DFT results

orthorhombic Co1 Pd2 [Immm, No. 71] | r2SCAN | single-axis rms displacement u_rms (Co, 298 K) 0.081 Å | single-axis rms displacement u_rms (Pd, 298 K) 0.075 Å
P2_1/m ZrS3(001) covered by P6_3/mmc PtSb(10-11) | r2SCAN+rVV10 (remark: this method failed a lab check: work of separation) | work of separation 0.68 J/m²